DFT results

Q: What does DFT (r2SCAN) give for TaRhNi [P63/mmc]?
A: The enthalpy of formation is -0.44 eV per atom.

Task: estimate the DFT (r2SCAN) result for CuEuS3Tm [Cmcm, #63].
Answer: enthalpy of formation -1.94 eV per atom

Task: estimate the DFT (r2SCAN) result for CaMg2 [P6_3/mmc, #194].
Answer: enthalpy of formation -0.13 eV per atom
Experiment gives it a formation enthalpy of -39.3 kJ/mol, or -0.136 eV/atom.

Q: What does r²SCAN+U give for ZnMn2(PO4)2·H2O [P2_1/c, #14]?
A: The enthalpy of formation is -2.14 eV per atom.

Q: What does r²SCAN+rVV10 give for AlKS2 [C2/c, #15]?
A: The enthalpy of formation is -1.49 eV per atom.

Task: estimate the r²SCAN+rVV10 result for Al2As3In [Cc, #9].
Answer: enthalpy of formation -0.52 eV per atom

Task: estimate the DFT (r2SCAN) result for IrRe [Pmma, #51].
Answer: enthalpy of formation -0.32 eV per atom

Task: estimate the r²SCAN+rVV10 result for Cu2GeSe4Zn [I-4, #82].
Answer: enthalpy of formation -0.42 eV per atom

Task: estimate the r²SCAN+U result for Na3O4U [I4/mmm, #139].
Answer: enthalpy of formation -2.65 eV per atom
When Na3O4U (phase not stated) is measured, the formation enthalpy is -483.6 kcal/mol.

Q: What does r²SCAN+rVV10 give for MgCdZnTeSe2 [Pm]?
A: The enthalpy of formation is -0.86 eV per atom.

Q: What does DFT (r2SCAN) give for LaNiGe [I41md]?
A: The enthalpy of formation is -0.77 eV per atom.

Q: What does SCAN+rVV10 give for Br6C6 [P2_1/c, #14] (remark: doubtful: it includes the strain energy of another functional's geometry)?
A: The enthalpy of formation is 0.06 eV per atom.

Task: estimate the DFT (r2SCAN) result for Ca2Ni5Zn5 [Pmmm].
Answer: enthalpy of formation -0.26 eV per atom

Q: What does r²SCAN+D3(BJ) give for cubic inverse perovskite GeOSr3?
A: The enthalpy of formation is -1.64 eV per atom.

Task: estimate the DFT (r2SCAN) result for Ir3SiZr2 [R-3m, #166].
Answer: enthalpy of formation -0.98 eV per atom

Q: What does hybrid DFT (HSE06) give for orthorhombic perovskite O3ScV?
A: The enthalpy of formation is -3.21 eV per atom.

Task: estimate the DFT (r2SCAN) result for Mg3NbRh4 [I4/mmm, #139].
Answer: enthalpy of formation -0.62 eV per atom

Q: What does DFT (r2SCAN) give for Fe8Hf3V [R3m, #160]?
A: The enthalpy of formation is -0.18 eV per atom.

Task: estimate the TM result for Cu4PtSr [P-6m2, #187].
Answer: enthalpy of formation -0.16 eV per atom

Task: estimate the DFT (r2SCAN) result for a random alloy of La3Ir0.25Ta0.75O7 [Cmcm].
Answer: enthalpy of formation -3.45 eV per atom

Task: estimate the DFT (r2SCAN) result for Ba4ClI4Sb [Immm, #71].
Answer: enthalpy of formation -2.11 eV per atom

Task: estimate the DFT-PBEsol result for Cs2MoBr5 [P4/mmm] (remark: not the ground state).
Answer: enthalpy of formation -1.30 eV per atom

Q: What does DFT-PBEsol give for Rb2NbO3F [I4mm]?
A: The enthalpy of formation is -2.60 eV per atom.

Task: estimate the r²SCAN+rVV10 result for C6H15ClN2S [P-1].
Answer: enthalpy of formation -0.23 eV per atom

Q: What does SCAN give for Ga2Al3P5 [Cm] (remark: doubtful: it includes the strain energy of another functional's geometry)?
A: The enthalpy of formation is -0.63 eV per atom.

Task: estimate the DFT-PBEsol result for GaInYZr [P4mm, #99].
Answer: enthalpy of formation -0.50 eV per atom

Q: What does DFT (r2SCAN) give for AuNiPdTi [I-4m2, #119]?
A: The enthalpy of formation is -0.46 eV per atom.

Task: estimate the optB86b-vdW result for Cs2Mn4Se3S [Amm2] (remark: not the ground state; doubtful: it includes the strain energy of another functional's geometry).
Answer: enthalpy of formation -0.59 eV per atom

Q: What does DFT (r2SCAN) give for tetragonal BMn2?
A: The enthalpy of formation is -0.27 eV per atom.
In experiments on BMn2 (I4/mcm), the formation enthalpy is -91.6 kJ/mol (tetragonal, 298 K).

Q: What does DFT (LDA) give for NiV [P4/nmm, #129]?
A: The enthalpy of formation is -0.18 eV per atom.

Task: estimate the r²SCAN+rVV10 result for C12H18N4Se2 [C2/c].
Answer: enthalpy of formation -0.07 eV per atom

Task: estimate the DFT-PBEsol result for As2Ir2Sr [I4/mmm, #139].
Answer: enthalpy of formation -0.60 eV per atom